Computed values

Formula	Symmetry	Functional	Result
Ga$_{2}$Al$_{2}$Sr	P-3m1, #164	GGA-PBEsol	density 3.976 g/cm³; mean distance to the nearest neighbour 2.716 Å; lattice constant a 4.195 Å; lattice constant c 7.701 Å; mean distance from the Ga site to its 4 nearest neighbours 2.607 Å
Li2NbAgB4	P-6m2	PBEsol with the coupling to phonons	Sommerfeld coefficient γ 4.21 mJ/(mol K²)
SnAuBaSb	Cmcm, #63	r2SCAN+rVV10	net magnetic moment 0.0 μB per atom
Nb2TiC3	P-3m1	GGA-PBEsol	resistivity times mean free path, ρλ (in the basal plane) 9.314 10⁻¹⁶ Ω m²; resistivity times mean free path, ρλ (along c) 8.713 10⁻¹⁶ Ω m²; Poisson's ratio (Hill average) 0.216; longitudinal speed of sound in a polycrystal 9.122 km/s; transverse speed of sound in a polycrystal 5.489 km/s; elastic Debye temperature 821.2 K